compound	space group	case	method	maximum power factor divided by relaxation time at 300 K [×10¹⁰ W/(m K² s)]	maximum power factor divided by relaxation time at 600 K [×10¹⁰ W/(m K² s)]	maximum power factor divided by relaxation time at 900 K [×10¹⁰ W/(m K² s)]
Zn4P6N12Se	I-43m	p-type conduction	r2SCAN + spin-orbit coupling	21	28	29
RbLuSe2	R-3m	holes	HSE06 + spin-orbit coupling	4.3	11	19
SnTeSe4	C2/m	p-type conduction	HSE06 + spin-orbit coupling	13	35	57
Ba2DySbO6	Fm-3m	holes	HSE06 hybrid DFT	34	59	70